1. tetragonal Th2Pd (I4/mcm): DFT-r2SCAN ε′(633 nm) -17, ε″(633 nm) 29